Calculated properties

- Pm-3m PbTiO3(110) on R3m BaTiO3(11-20): r²SCAN+rVV10 work of separation W_sep 2.73 J m⁻², shortest film–substrate distance 2.10 Å, interface dipole barrier -0.236 eV
- Pnma Sn2S3(001) on R-3m Ca2PI(0001): r²SCAN+rVV10 work of separation W_sep 0.15 J m⁻², shortest film–substrate distance 3.41 Å, interface dipole barrier 0.32 eV
- Pm-3m LiTl(100) on Pm-3m PrHg(100): r²SCAN+rVV10 work of separation W_sep 2.07 J m⁻², shortest film–substrate distance 3.19 Å, contact potential difference V_CPD 0.647 eV
- P63/mmc Ti2AlN(0001) on P63/mmc Ru(10-11), fit 3: r²SCAN+rVV10 work of separation W_sep 6.45 J m⁻², shortest film–substrate distance 2.40 Å, contact potential difference V_CPD -0.172 eV
- monoclinic Li₃TaO₄(001) with a chalcopyrite CuInTe₂(001) overlayer: r²SCAN+rVV10 work of separation W_sep 0.308 J m⁻², shortest film–substrate distance 2.35 Å, interface dipole barrier 1.51 eV
- orthorhombic Ag₂BaSnS₄(001) with a monoclinic Pt₅Se₄(001) overlayer: r²SCAN+rVV10 (remark: this method failed a lab check: work of separation) work of separation W_sep 0.60 J m⁻²
- P21/m PbTi3O7(100) on Fm-3m PrN(100): r²SCAN+rVV10 work of separation W_sep 0.97 J m⁻², shortest film–substrate distance 2.30 Å, interface dipole barrier 0.14 eV
- tetragonal Ca₄Sb₂O(001) with an orthorhombic GeSe(100) overlayer: r²SCAN+rVV10 work of separation W_sep 0.68 J m⁻², shortest film–substrate distance 2.90 Å, interface dipole barrier 0.58 eV
- orthorhombic SrGd₂O₄(001) with a cubic PbTe(100) overlayer: r²SCAN+rVV10 work of separation W_sep 0.645 J m⁻², shortest film–substrate distance 2.35 Å, interface dipole barrier 0.624 eV
- I-42d ZnSnSb2(100) on P-4m2 AlGaAs2(001) [zincblende (100)]: r²SCAN+rVV10 work of separation W_sep 0.68 J m⁻², shortest film–substrate distance 2.49 Å, interface dipole barrier 0.35 eV
- monoclinic Sb₂AsS₂(20-1) with an orthorhombic SnS(100) overlayer: r²SCAN+rVV10 work of separation W_sep 0.45 J m⁻², shortest film–substrate distance 3.42 Å, interface dipole barrier -0.01 eV
- tetragonal ZnSnP₂(110) with a tetragonal InGaP₂(100) [zincblende (110)] overlayer: r²SCAN+rVV10 ideal work of separation 1.90 J m⁻², shortest cross-interface distance d_min 2.34 Å, interface dipole potential step 0.10 eV
- Fd-3m La2Hf2O7(110) on P2/c InTaO4(110): r²SCAN+rVV10 work of separation W_sep 1.59 J m⁻², shortest film–substrate distance 2.08 Å, interface dipole barrier -1.13 eV
- cubic IrP₃(100) with a cubic RbMnF₃(100) overlayer: r²SCAN+rVV10 work of separation W_sep 0.65 J m⁻², shortest film–substrate distance 2.44 Å, interface dipole barrier -0.99 eV
- Rh(111)/Ga₂O₃(010) (β-gallia structure) interface: r²SCAN+rVV10 (remark: this method failed a lab check: a work of adhesion's change between two substrates) work of separation W_sep 2.08 J m⁻², W_ad (capped at 2γ_metal) 2.08 J m⁻², θ_c 103 degrees
- rhombohedral Ni₃C(10-14) with a cubic TiIr₃(110) overlayer: r²SCAN+rVV10 work of separation W_sep 4.90 J m⁻², shortest film–substrate distance 2.01 Å, contact potential difference V_CPD -0.03 eV